Simulation summary

formula & space group & system & method & result \\
\hline
Ti$_{5}$Ga$_{3}$ intermetallic & I4/mcm, #140 & - & PBEsol+DMFT & maximum PM-phase persistent d-shell moment 0.364 μ_B; largest instantaneous d-electron local moment 1.666 μ_B; ratio of the quasiparticle effective mass to the band mass 1.331 \\
cubic perovskite BaFeO$_{3}$ & - & -1.2% biaxial strain in the (111) plane & PBEsol+DMFT & maximum PM-phase persistent d-shell moment 3.785 μ_B; largest instantaneous d-electron local moment 3.944 μ_B \\
zinc-blende cobalt mononitride & - & - & PBEsol+DMFT & maximum PM-phase persistent d-shell moment 0.279 μ_B; largest instantaneous d-electron local moment 1.640 μ_B; ratio of the quasiparticle effective mass to the band mass 1.450 \\
Al$_{3}$RhGa$_{2}$ intermetallic & Immm, #71 & - & PBEsol+DMFT & maximum PM-phase persistent d-shell moment 0.050 μ_B; largest instantaneous d-electron local moment 1.108 μ_B; ratio of the quasiparticle effective mass to the band mass 1.016 \\
manganese cobalt germanide (Mn$_{2}$CoGe) & P4/mmm, #123 & neutral interstitial nitrogen, 32-atom cell & PBEsol+DMFT & maximum PM-phase persistent d-shell moment 2.515 μ_B; largest instantaneous d-electron local moment 2.951 μ_B \\
yttrium orthochromite & R$\bar{3}$c, #167 & on the lattice of LaCrO3 & PBEsol+DMFT & maximum PM-phase persistent d-shell moment 2.901 μ_B; largest instantaneous d-electron local moment 3.046 μ_B \\
B27-titanium monoboride & - & - & PBEsol+DMFT & maximum PM-phase persistent d-shell moment 0.116 μ_B; largest instantaneous d-electron local moment 1.576 μ_B; ratio of the quasiparticle effective mass to the band mass 1.145 \\
Ti2CoCu & P4mm & - & PBEsol+DMFT & maximum PM-phase persistent d-shell moment 0.494 μ_B; largest instantaneous d-electron local moment 1.669 μ_B; ratio of the quasiparticle effective mass to the band mass 1.541 \\
Pd3InSn2 & P6/mmm & - & PBEsol+DMFT & maximum PM-phase persistent d-shell moment 0.000 μ_B; largest instantaneous d-electron local moment 0.685 μ_B; ratio of the quasiparticle effective mass to the band mass 1.012 \\
Ca2Mn3AgGe4 & C222 & - & PBEsol+DMFT & maximum PM-phase persistent d-shell moment 3.464 μ_B; largest instantaneous d-electron local moment 3.620 μ_B \\
Ta$_{5}$Ru intermetallic & Cmmm, #65 & - & PBEsol+DMFT & maximum PM-phase persistent d-shell moment 0.000 μ_B; largest instantaneous d-electron local moment 1.514 μ_B; ratio of the quasiparticle effective mass to the band mass 1.013 \\
LiRuF6 & P312 & +3% biaxial strain in the (11-20) plane & PBEsol+DMFT & maximum PM-phase persistent d-shell moment 2.607 μ_B; largest instantaneous d-electron local moment 2.836 μ_B \\